Simulation summary

crystal  space group  system  method  result
Ba2Hf3O8  C2/m  electrons  r2SCAN+SOC  S at carrier concentration 1e+18 cm⁻³ and T = 600 K -663 μV/K; S at carrier concentration 1e+19 cm⁻³ and T = 600 K -466 μV/K; S at carrier concentration 1e+20 cm⁻³ and T = 600 K -277 μV/K; S at carrier concentration 1e+21 cm⁻³ and T = 600 K -118 μV/K
WO2Cl2  Pmc21  electrons  HSE06+SOC  S at carrier concentration 1e+18 cm⁻³ and T = 600 K -589 μV/K; S at carrier concentration 1e+19 cm⁻³ and T = 600 K -391 μV/K; S at carrier concentration 1e+20 cm⁻³ and T = 600 K -194 μV/K; S at carrier concentration 1e+21 cm⁻³ and T = 600 K -47 μV/K
BaFMgP  P4/nmm  electron transport  HSE06+SOC  S at carrier concentration 1e+18 cm⁻³ and T = 600 K -508 μV/K; S at carrier concentration 1e+19 cm⁻³ and T = 600 K -313 μV/K; S at carrier concentration 1e+20 cm⁻³ and T = 600 K -140 μV/K
BMg2O5Sc  Pbam  electron transport  r2SCAN+SOC  S at carrier concentration 1e+18 cm⁻³ and T = 600 K -741 μV/K; S at carrier concentration 1e+19 cm⁻³ and T = 600 K -543 μV/K; S at carrier concentration 1e+20 cm⁻³ and T = 600 K -347 μV/K; S at carrier concentration 1e+21 cm⁻³ and T = 600 K -168 μV/K
BaAl2P2  P21/c  electrons  HSE06+SOC  S at carrier concentration 1e+18 cm⁻³ and T = 600 K -652 μV/K; S at carrier concentration 1e+19 cm⁻³ and T = 600 K -454 μV/K; S at carrier concentration 1e+20 cm⁻³ and T = 600 K -263 μV/K; S at carrier concentration 1e+21 cm⁻³ and T = 600 K -107 μV/K
BiO3Sb  Pnnm  electron transport  HSE06+SOC  S at carrier concentration 1e+18 cm⁻³ and T = 600 K -620 μV/K; S at carrier concentration 1e+19 cm⁻³ and T = 600 K -422 μV/K; S at carrier concentration 1e+20 cm⁻³ and T = 600 K -229 μV/K; S at carrier concentration 1e+21 cm⁻³ and T = 600 K -73 μV/K
AgKSe  P4/nmm  electron transport  HSE06+SOC  S at carrier concentration 1e+18 cm⁻³ and T = 600 K -381 μV/K; S at carrier concentration 1e+19 cm⁻³ and T = 600 K -193 μV/K; S at carrier concentration 1e+20 cm⁻³ and T = 600 K -63 μV/K
NaCl-type tin monotelluride  -  electron transport  HSE06+SOC  S at carrier concentration 1e+18 cm⁻³ and T = 600 K 47 μV/K; S at carrier concentration 1e+19 cm⁻³ and T = 600 K -162 μV/K; S at carrier concentration 1e+20 cm⁻³ and T = 600 K -186 μV/K; S at carrier concentration 1e+21 cm⁻³ and T = 600 K -102 μV/K